Compound & Space group & Functional & Absorption of a small sphere in water (400 to 700 nm) [μm²/μm³] & Absorption of a small sphere in water (700 to 1350 nm) [μm²/μm³] \\
\hline
PdNa₂P & Cmcm & r2SCAN & 16 & 9.2 \\
V₄Mn₃NaO₁₂ & C2/m & r2SCAN+U & 10 & 11 \\
NiW₃B₃ & Cmcm & r2SCAN & 12 & 4.3 \\
ZnPd₁₂Y₄ & Im3̄m & r2SCAN & 12 & 2.7 \\
Pd₇Mg₃Si₄ & C2/m & r2SCAN & 20 & 4.7 \\
La2Ag3Zn & Pmm2 & r2SCAN & 34 & 3.7 \\
La2Au3ZnAl4 & P-4m2 & r2SCAN & 20 & 6.8 \\
Ir₅Rh₄ & I4/mmm & r2SCAN & 6.4 & 1.7 \\
Rh2FeAl & Fm-3m & r2SCAN & 9.5 & 4.4 \\
GaPtFe₂ & P4/mmm & r2SCAN & 17 & 4.5 \\
Pd₃Sb₂S₂ & I2₁3 & r2SCAN & 18 & 5.2 \\
MoPd2Pt3 & Cmmm & r2SCAN & 7.9 & 2.5 \\